{"compound": "orthorhombic GaSc2BN4", "space_group": "Aem2", "method": "GGA-PBE", "unit cell volume (Z = 4) [Å³]": 349.3}
{"compound": "orthorhombic SrCdIn", "space_group": "Imm2", "method": "SevenNet-0 (machine-learned potential)", "cell volume (12 atoms) [Å³]": 360.2}
{"compound": "α-PtO2", "space_group": "P-3m1", "method": "r²SCAN+rVV10", "unit cell volume [Å³]": 34.06, "number of atoms in the cell": 3, "volume per atom [Å³]": 11.35}
{"compound": "rhombohedral Mg3Pb4S7", "space_group": "R-3m", "method": "HSE", "volume of the unit cell (hexagonal axes) [Å³]": 944.7, "number of formula units Z": 3}
{"compound": "Ba2TiTaO6", "space_group": "P4/mmm", "method": "revPBE", "cell volume V [Å³]": 138.6, "number of atoms in the cell": 10, "volume per atom [Å³]": 13.86}
{"compound": "monoclinic CaV2O4", "space_group": "P21/c", "method": "r²SCAN+U", "volume of the unit cell [Å³]": 296.5, "number of atoms in the cell": 28, "volume per atom [Å³]": 10.59}
{"compound": "tetragonal HgS5", "space_group": "P-4b2", "method": "r²SCAN+rVV10", "volume of the conventional unit cell [Å³]": 700.3, "number of atoms in the cell": 24, "volume per atom [Å³]": 29.18}
{"compound": "CaNi2Ga5", "space_group": "Immm", "method": "r²SCAN", "volume of the conventional unit cell (16 atoms) [Å³]": 262.6}
{"compound": "cubic MgIrAgIn", "space_group": "F-43m", "method": "MACE-MPA-0 (machine-learned potential)", "volume of the unit cell (Z = 4) [Å³]": 277.9}
{"compound": "tetragonal CsNa2CuO2", "space_group": "I4/mmm", "method": "r²SCAN+rVV10", "volume of the conventional unit cell [Å³]": 207.4, "number of atoms in the cell": 12}
{"compound": "tetragonal CaSeO4", "space_group": "I-4", "method": "rSCAN", "volume of the conventional unit cell [Å³]": 313.1, "number of formula units Z": 2}
{"compound": "tetragonal Ag2In2SnSb", "space_group": "P-4m2", "method": "MACE-MPA-0 (machine-learned potential)", "volume of the unit cell [Å³]": 157.5, "number of atoms in the cell": 6, "volume per atom [Å³]": 26.24}
{"compound": "monoclinic AlPSe", "space_group": "P21/m", "method": "r²SCAN+rVV10", "volume of the unit cell (Z = 2) [Å³]": 149.9}
{"compound": "monoclinic GdSiO", "space_group": "C2/m", "method": "HSE", "cell volume V (12 atoms) [Å³]": 213.6}
{"compound": "spinel Si2GeN4", "method": "PET-OMat-S+D3(BJ) (machine-learned potential)", "unit cell volume [Å³]": 492.2, "number of formula units Z": 8}
{"compound": "In2S3", "space_group": "Imm2", "method": "PET-MAD-S 1.6+D3(BJ) (machine-learned potential)", "cell volume V (10 atoms) [Å³]": 258.2}
{"compound": "hexagonal ReCoSi", "space_group": "P-62m", "method": "MACE-MPA-0 (machine-learned potential)", "unit cell volume (Z = 3) [Å³]": 108.6, "volume per atom [Å³]": 12.06}
{"compound": "triclinic HgV2P4O14", "space_group": "P-1", "method": "SevenNet-l3i5 (machine-learned potential)", "cell volume [Å³]": 275.6, "number of atoms in the cell": 21}
{"compound": "Cs2NpS2Cl2", "space_group": "I4/mmm", "method": "r²SCAN+rVV10", "unit cell volume [Å³]": 480.5, "number of atoms in the cell": 14, "volume per atom [Å³]": 34.32}
{"compound": "monoclinic TaNS", "space_group": "C2/m", "method": "GGA-PBEsol", "volume of the conventional unit cell [Å³]": 449.6, "number of atoms in the cell": 24}
{"compound": "BaAsO3", "space_group": "Fm-3m", "method": "GGA-PBEsol", "unit-cell volume [Å³]": 516.0, "number of atoms in the cell": 40}
{"compound": "monoclinic MgGeSn2N4", "space_group": "C2", "method": "GGA-PBE", "conventional cell volume [Å³]": 485.0, "number of formula units Z": 4, "volume per atom [Å³]": 15.15}
{"compound": "Ag2InScSe3S", "space_group": "P1", "method": "GGA-PBEsol", "unit-cell volume [Å³]": 207.8, "number of formula units Z": 1}
{"compound": "SnBr3", "space_group": "R-3", "method": "PBEsol+D3", "unit cell volume (hexagonal axes, 24 atoms) [Å³]": 855.8}